Simulation summary

r2SCAN predicts that Hf6Sn2P [P-62m] has an energy above hull of 0.0 meV/atom, a cohesive energy of 6.00 eV/atom, a states at Fermi level of 0.34 per eV per atom, an unenhanced Sommerfeld coefficient of 7.29 mJ/(mol K²), a density of 12.05 g/cm³ and a formation energy with spin-orbit coupling of -0.660 eV/atom. r2SCAN gives SrPt2Al3 [C2/m] an energy above hull of 51 meV/atom, a cohesive energy of 4.94 eV/atom, a states at Fermi level of 0.42 per eV per atom, an unenhanced Sommerfeld coefficient of 5.94 mJ/(mol K²), a density of 7.71 g/cm³ and a formation energy with spin-orbit coupling of -0.945 eV/atom. PBEsol+DMFT gives Rh5Co [Cmmm] an electronic heat capacity coefficient γ of 31.530 mJ/(mol K²). PBEsol predicts that Nb3Ru [P4/mmm] has a lowest optical phonon at the zone centre (negative if imaginary) of 132.4 cm⁻¹, a mean linear thermal expansion coefficient at 300 K of 5.975 10⁻⁶/K, a mean Grüneisen parameter at 300 K of 1.644, a heat capacity at constant pressure at 300 K of 96.44 J/(mol K) and an entropy at 298.15 K of 125.04 J/(mol K). r2SCAN predicts that ZrNi4Ga [F-43m] has an energy above hull of 36 meV/atom, a cohesive energy of 4.93 eV/atom, a states at Fermi level of 0.81 per eV per atom, an unenhanced Sommerfeld coefficient of 11.40 mJ/(mol K²) and a density of 8.62 g/cm³. r2SCAN gives YAgZn2 [Fm-3m] an energy above hull of 80 meV/atom, a cohesive energy of 2.78 eV/atom, a states at Fermi level of 0.35 per eV per atom, an unenhanced Sommerfeld coefficient of 3.24 mJ/(mol K²) and a density of 7.43 g/cm³. r2SCAN predicts that Li2MgPd4Si [R-3m] has an energy above hull of 3 meV/atom, a cohesive energy of 3.90 eV/atom, a states at Fermi level of 0.45 per eV per atom, an unenhanced Sommerfeld coefficient of 8.48 mJ/(mol K²) and a density of 7.52 g/cm³. r2SCAN predicts that Ba2SrIn [P4mm] has an energy above hull of 49 meV/atom, a cohesive energy of 2.37 eV/atom, a states at Fermi level of 0.37 per eV per atom, an unenhanced Sommerfeld coefficient of 3.52 mJ/(mol K²) and a density of 3.97 g/cm³.